Ti3NbFe [C2/m] / r2SCAN meta-GGA / volume of the unit cell: 320.8 Å³ / number of formula units Z: 4
Mg2PbHg4Te7 [R3m] / GGA-PBEsol / volume of the unit cell (hexagonal axes): 1501 Å³ / number of formula units Z: 3